Computed values

crystal, space group, theory, result
tetragonal calcium magnesium selenide Ca3MgSe4, P4/mmm, r²SCAN+rVV10, root-mean-square displacement of calcium along the c axis at 298 K 0.096 Å; rms vibrational amplitude of calcium in a direction perpendicular to c at 298 K 0.092 Å; root-mean-square displacement of magnesium along the c axis at 298 K 0.107 Å; rms vibrational amplitude of magnesium in a direction perpendicular to c at 298 K 0.182 Å; root-mean-square displacement of selenium along the c axis at 298 K 0.091 Å; rms vibrational amplitude of selenium in a direction perpendicular to c at 298 K 0.097 Å
YZrSb, P4/nmm, r²SCAN+rVV10, interband ε2 at 0.5 eV 30; interband ε2 at 0.75 eV 25; interband ε2 at 1 eV 22; interband ε2 at 1.25 eV 20; interband ε2 at 1.5 eV 18; interband ε2 at 2 eV 11